Computed values

formula & symmetry & theory & magnetization M [μB per atom] \\
\hline
Ti$_8$N$_7$ & Fm-3m, #225 & DFT (r2SCAN) & 0.00 \\
MoHfO$_4$ & I4$_1$/a, #88 & r²SCAN+U & 0.33 \\